Q: What does r²SCAN give for CoRh2Ti3 [P4/mmm]?
A: The average QTAIM atomic volume of Ti is 9.7 Å³, the average QTAIM atomic volume of Co is 16.7 Å³ and the average QTAIM atomic volume of Rh is 20.0 Å³.

Q: What does r2SCAN+rVV10 give for AgInSe2 [R3m]?
A: The average QTAIM atomic volume of Ag is 23.4 Å³, the average QTAIM atomic volume of In is 22.3 Å³ and the average QTAIM atomic volume of Se is 32.7 Å³.

Q: What does r²SCAN give for CaCu6Au6 [Immm]?
A: The average QTAIM atomic volume of Ca is 12.3 Å³, the average QTAIM atomic volume of Cu is 11.6 Å³ and the average QTAIM atomic volume of Au is 20.1 Å³.

Q: What does r²SCAN give for Ag4Al5CuSr2 [Amm2]?
A: The average QTAIM atomic volume of Sr is 20.5 Å³, the average QTAIM atomic volume of Cu is 20.6 Å³, the average QTAIM atomic volume of Ag is 28.7 Å³ and the average QTAIM atomic volume of Al is 14.0 Å³.